Simulation summary

When ZnY$_{3}$C [Cmcm, #63] is calculated with DFT-r2SCAN, the cell volume V (Z = 4) is 457.2 Å³. We ran SevenNet-l3i5+D3(BJ) (machine-learned potential) on Ge$_{6}$H$_{16}$O$_{4}$P$_{2}$ [P$\bar{1}$, #2] and found that its unit cell volume (Z = 1) is 345.8 Å³. When CuBa$_{2}$TeO$_{6}$ [I4/mmm, #139] is calculated with r2SCAN+rVV10, the volume of the unit cell (Z = 2) is 268.6 Å³. We ran revTPSS on CoCrO4 [Pnma] (remark: doubtful) and found that its unit cell volume is 256.2 Å³ and its number of formula units Z is 4. When ZrCd$_{2}$O$_{4}$ [Imma, #74] is calculated with SevenNet-0 (machine-learned potential), the unit cell volume is 415.5 Å³ and the number of formula units Z is 4. When Ir$_{15}$TbLa$_{16}$O$_{48}$ [P1, #1] is calculated with r2SCANh, the unit-cell volume (80 atoms) is 1026 Å³. We ran DFT-r2SCAN on Si$_{3}$As$_{4}$ [P$\bar{4}$3m, #215] and found that its unit cell volume (Z = 1) is 151.3 Å³ and its volume per atom is 21.61 Å³. When LaZn4 [Cmcm] is calculated with DFT-r2SCAN, the volume of the conventional unit cell (Z = 4) is 386.9 Å³. We ran r2SCAN+rVV10 on BeTlSbCl6 [P3] and found that its volume of the unit cell is 244.7 Å³ and its number of formula units Z is 1. We ran DFT-r2SCAN on Cu$_{5}$K$_{2}$Te$_{5}$ [Cmcm, #63] and found that its cell volume is 1242 Å³, its number of atoms in the cell is 48 and its volume per atom is 25.88 Å³. We ran DFT-r2SCAN on V2SiO4 [Fd-3m] and found that its conventional cell volume is 552.7 Å³ and its number of formula units Z is 8. We ran r2SCAN+U on Al$_{2}$MnNiO$_{6}$ [R3, #146] and found that its cell volume V (hexagonal axes, 60 atoms) is 538.2 Å³. We ran MACE-MPA-0 (machine-learned potential) on B1 YAs and found that its volume of the unit cell (Z = 4) is 199.6 Å³. We ran r2SCAN+rVV10 on CoCuKSe$_{2}$ [Cccm, #66] and found that its unit cell volume is 427.6 Å³ and its number of atoms in the cell is 20. We ran revPBE on TiWO$_{4}$ [Cmmm, #65] and found that its unit cell volume is 134.5 Å³ and its number of atoms in the cell is 12. We ran DFT-r2SCAN on ordered Si$_{0.375}$Ge$_{0.625}$ [P$\bar{4}$3m, #215] and found that its volume of the conventional unit cell is 174.3 Å³ and its number of atoms in the cell is 8. We ran MACE-MPA-0 (machine-learned potential) on ScGaAl2O6 [R3] and found that its unit cell volume (hexagonal axes) is 293.9 Å³ and its number of formula units Z is 3. When Ce2Fe2O3S2 [I4/mmm] is calculated with DFT-PBEsol, the volume of the unit cell is 245.6 Å³, the number of formula units Z is 2 and the volume per atom is 13.64 Å³. We ran DFT-r2SCAN on Cu$_{3}$SiS$_{4}$ [Pmn2$_{1}$, #31] and found that its volume of the conventional unit cell is 278.7 Å³ and its number of atoms in the cell is 16. When body-centered tetragonal ZnO is calculated with DFT (LDA), the unit cell volume is 95.72 Å³ and the number of atoms in the cell is 8. We ran DFT-r2SCAN on Zn$_{2}$PdBa$_{3}$ [C2/m, #12] and found that its volume of the conventional unit cell (24 atoms) is 840.5 Å³ and its volume per atom is 35.02 Å³. When In$_{3}$Te$_{2}$SeS [P$\bar{1}$, #2] is calculated with DFT-r2SCAN, the unit cell volume is 387.4 Å³ and the number of formula units Z is 2. We ran DFT-r2SCAN on Y2O3 [R3m] and found that its unit cell volume (hexagonal axes) is 227.8 Å³, its number of atoms in the cell is 15 and its volume per atom is 15.18 Å³. We ran LAK on CdSe [P63/mmc] and found that its unit cell volume (4 atoms) is 98.98 Å³.